First-principles data

Q: What does DFT-PBEsol give for B8 BaO (remark: doubtful: two programs disagree under PBEsol)?
A: The average linear thermal expansion coefficient at 300 K is 15.65 ×10⁻⁶ K⁻¹.
In experiments on BaO (Fm-3m), the linear thermal expansion coefficient is 17.8 10⁻⁶/K (mean).